Simulation summary

1. Ni$_3$Sn$_4$ (010) surface (C2/m, No. 12), Ni$_3$Sn$_4$ termination above Ni$_3$Sn$_4$: r2SCAN direction-averaged surface stress (tensile positive) 1.7 N/m
2. A15 Mo$_3$Sn (111) surface (Pm$\bar{3}$n, No. 223), half a layer of Sn termination above 3 Mo: r2SCAN direction-averaged surface stress (tensile positive) 2.3 N/m
3. Hf$_3$P$_2$ (013) surface (Pnma, No. 62), P termination above P and 2 Hf: r2SCAN direction-averaged surface stress (tensile positive) 2.2 N/m
4. TaIr$_2$Ge$_2$ (031) surface (Pnnm, No. 58), Ir$_2$Ge termination above Ta: r2SCAN direction-averaged surface stress (tensile positive) 3.2 N/m
5. L12-ordered CuAu$_3$ (110) surface, half a layer of Au termination above CuAu: r2SCAN direction-averaged surface stress (tensile positive) 1.7 N/m
6. Ba$_4$LaO$_5$ (110) surface (I4, No. 79), Ba termination above O: r2SCAN direction-averaged surface stress (tensile positive) 1.0 N/m
7. L12 NbIr$_3$ (110) surface, half a layer of Ir termination above NbIr: r2SCAN direction-averaged surface stress (tensile positive) 1.7 N/m
8. Zn2V2O7 (P-1), (01-1) surface, ending in O over 2 O: r2SCAN direction-averaged surface stress (tensile positive) 2.2 N/m
9. In2SnBi2 (C2/m), (31-1) surface, ending in In2SnBi2 over In2SnBi2: r2SCAN+rVV10 direction-averaged surface stress (tensile positive) 0.5 N/m
10. Ba$_3$LaPt$_2$O$_9$ (001) surface (C2/c, No. 15), half a layer of BaO termination above O: r2SCAN direction-averaged surface stress (tensile positive) -1.4 N/m
11. K3Mn2O8 (R-3m), (0001) surface, ending in K over 3 O: r2SCAN direction-averaged surface stress (tensile positive) 0.2 N/m
12. AlB2-type CrB$_2$ (10$\bar{1}$1) surface (P6/mmm, No. 191), B termination above Cr: r2SCAN direction-averaged surface stress (tensile positive) 4.9 N/m
13. RbMnF$_4$·H$_2$O (10$\bar{1}$) surface (C2/c, No. 15), H termination above HO: r2SCAN+U direction-averaged surface stress (tensile positive) 0.0 N/m
14. Sc4TeS2 (Cmcm), (130) surface, ending in Te over Sc: r2SCAN direction-averaged surface stress (tensile positive) 1.6 N/m
15. Sc$_5$Se$_8$ (31$\bar{2}$) surface (C2/m, No. 12), Se termination above Se and Sc: r2SCAN+rVV10 direction-averaged surface stress (tensile positive) 0.3 N/m
16. wurtz-stannite Cu$_2$ZnSiS$_4$ (010) surface, Cu$_2$S$_2$ termination above SiS: r2SCAN direction-averaged surface stress (tensile positive) -0.1 N/m
17. SrCuSbOSe$_2$ (001) surface (P2$_1$/m, No. 11), Cu termination above Se: r2SCAN direction-averaged surface stress (tensile positive) -0.3 N/m
18. MnZr$_2$Se$_4$ (201) surface (C2/m, No. 12), Mn$_{0.5}$Se$_{0.5}$ (out of MnSe$_2$) termination above half a layer of Zr, half a layer of Se, half a layer of Se, half a layer of Zr, Mn$_{0.5}$Se$_{1.5}$ (out of MnSe$_2$) and Zr: r2SCAN direction-averaged surface stress (tensile positive) 0.4 N/m
19. BaAl2Si2 (I4/mmm), (101) surface, ending in Si over Al: r2SCAN direction-averaged surface stress (tensile positive) -0.1 N/m
20. MgRh$_3$Al$_2$ (100) surface (P4/mmm, No. 123), half a layer of Rh termination above MgAl$_2$: r2SCAN direction-averaged surface stress (tensile positive) 1.2 N/m
21. Ca$_4$Ir (110) surface (I4$_1$/amd, No. 141), 2 Ca termination above Ir: r2SCAN direction-averaged surface stress (tensile positive) 0.4 N/m
22. Fe$_{10}$O$_{11}$ (010) surface (P$\bar{1}$, No. 2), O termination above Fe and O: r2SCAN+U direction-averaged surface stress (tensile positive) 1.0 N/m
23. B1 YBi (110) surface, YBi termination above YBi: r2SCAN+rVV10 direction-averaged surface stress (tensile positive) 1.2 N/m
24. Sc$_3$RhC$_4$ (112) surface (Immm, No. 71), C termination above Sc: r2SCAN direction-averaged surface stress (tensile positive) 1.0 N/m
25. ordered Hg$_{0.25}$Zn$_{0.75}$Se (010) surface (Pmn2$_1$, No. 31), Zn$_2$Se$_2$ termination above Se: r2SCAN+rVV10 direction-averaged surface stress (tensile positive) 0.3 N/m
26. Ca$_2$RhZn$_3$ (01$\bar{1}$2) surface (R$\bar{3}$m, No. 166), half a layer of Zn termination above Ca: r2SCAN direction-averaged surface stress (tensile positive) 1.3 N/m
27. SbTe$_2$Se$_6$ (40$\bar{1}$) surface (C2/m, No. 12), Se termination above Te, Se, Se and Sb: r2SCAN+rVV10 direction-averaged surface stress (tensile positive) 0.0 N/m
28. ordered Mg$_{0.25}$Hg$_{0.75}$Te (010) surface (Pmn2$_1$, No. 31), Hg$_2$Te$_2$ termination above MgHgTe$_2$: r2SCAN+rVV10 direction-averaged surface stress (tensile positive) 0.2 N/m